{"compound": "Ga8 S1 Se2 Te5", "space_group": "Pm", "method": "rev-vdW-DF2", "formation enthalpy [eV atom⁻¹]": -0.41}
{"compound": "Hf1 Nb1 Ru1 Zn1", "space_group": "I4/mmm", "method": "PET-OMAD-S (machine-learned potential)", "formation enthalpy [eV atom⁻¹]": -0.23}